Q: What does r2SCAN+rVV10 give for trigonal Ta₃Ti₃SrBa₂Na₃O₁₈ (space group P3m1)?
A: The volume of the conventional unit cell is 369.3 Å³, the number of atoms in the cell is 30 and the volume per atom is 12.31 Å³.

Q: What does r²SCAN give for tetragonal Al₂LuLaO₆ (space group I4̄2m)?
A: The unit-cell volume is 208.0 Å³, the number of atoms in the cell is 20 and the volume per atom is 10.40 Å³.

Q: What does MACE-MPA-0 (machine-learned potential) give for trigonal GaFeVC (space group P3̄m1)?
A: The unit cell volume (Z = 2) is 91.12 Å³ and the volume per atom is 11.39 Å³.

Task: estimate the r2SCAN+rVV10 result for SnNb2O6 (space group C2/c).
Answer: volume of the unit cell 463.0 Å³ and number of atoms in the cell 36

Q: What does PBEsol give for rhombohedral TiCrMn₂S₆ (space group R3) (remark: not the ground state)?
A: The unit-cell volume (hexagonal axes) is 458.2 Å³ and the number of atoms in the cell is 30.

Task: estimate the r2SCAN+D3(BJ)-ATM result for tetragonal La₂Mg₂Sb₂As (space group I4/mmm).
Answer: cell volume V (14 atoms) 399.6 Å³

Q: What does PBEsol give for trigonal Ni₅Co₆Ru₃ (space group P3m1)?
A: The unit cell volume is 156.2 Å³ and the number of atoms in the cell is 14.

Task: estimate the PBEsol result for orthorhombic Ni₆Pd₅Pt (space group Pmm2).
Answer: unit cell volume (Z = 1) 152.5 Å³

Q: What does r2SCAN+rVV10 give for C9H15N3O (space group P-1)?
A: The conventional cell volume (56 atoms) is 446.9 Å³ and the volume per atom is 7.980 Å³.

Q: What does MACE-MPA-0 (machine-learned potential) give for CsCl-type rhodium aluminide?
A: The volume of the conventional unit cell is 27.03 Å³, the number of atoms in the cell is 2 and the volume per atom is 13.51 Å³.

Q: What does PBEsol give for Cd2SeTe (space group P3m1) (remark: doubtful: two programs disagree under PBEsol)?
A: The unit cell volume is 124.7 Å³ and the number of formula units Z is 1.

Q: What does r²SCAN give for tetragonal Rh₃Fe₁₃ (space group P4/mmm)?
A: The cell volume (Z = 1) is 197.9 Å³ and the volume per atom is 12.37 Å³.

Q: What does r²SCAN give for zircon-type scandium phosphate?
A: The volume of the conventional unit cell (24 atoms) is 251.8 Å³.

Q: What does r2SCAN+rVV10 give for monoclinic Ni₂GeSi (space group P2₁)?
A: The conventional cell volume is 94.78 Å³ and the number of formula units Z is 2.

Q: What does HISS give for rhombohedral InCuSiGeO₆ (space group R3)?
A: The unit cell volume (hexagonal axes, 30 atoms) is 275.1 Å³ and the volume per atom is 9.170 Å³.

Q: What does rev-vdW-DF2 give for monoclinic Pb₄SSe₂Te (space group Pm)?
A: The conventional cell volume is 243.0 Å³ and the number of atoms in the cell is 8.

Task: estimate the PBEsol result for SrAgAuSnS4 (space group C2).
Answer: unit cell volume (16 atoms) 381.2 Å³

Q: What does PBEsol give for cubic SrO (strontium oxide) (space group Pm3̄m)?
A: The unit cell volume (2 atoms) is 29.22 Å³.

Task: estimate the PBE result for rock-salt TiC (space group Fm-3m).
Answer: cell volume (8 atoms) 81.39 Å³

Q: What does r²SCAN give for SmMgGe (space group P4/nmm)?
A: The volume of the unit cell (Z = 2) is 137.8 Å³ and the volume per atom is 22.97 Å³.

Q: What does rigid-ion Morse (force field) give for Sn2GeSiO8 (space group C2/m)?
A: The cell volume V is 248.6 Å³ and the number of formula units Z is 2.

Q: What does TM give for AgZn2InSe4 (space group I-42m)?
A: The volume of the unit cell is 397.4 Å³ and the number of atoms in the cell is 16.

Task: estimate the r²SCAN result for Ni7S16 (space group R-3).
Answer: unit cell volume (hexagonal axes, 69 atoms) 1087 Å³

Task: estimate the MACE-MPA-0 (machine-learned potential) result for monoclinic HgMg₂SeTe₂ (space group Cm).
Answer: volume of the conventional unit cell (Z = 2) 394.5 Å³ and volume per atom 32.88 Å³